Crystal, Symmetry, Functional, Computed absorption threshold measured from the band-gap energy [eV], Direct absorption edge (α = 10 μm⁻¹) [eV], Theoretical maximum power conversion efficiency of a 0.5 μm thick solar cell from direct absorption [%]
Mn₂Na₂Cl₇, C2/m, r²SCAN+U+rVV10 shifted to the HSE06 gap, 0.02, 1.23, 32.1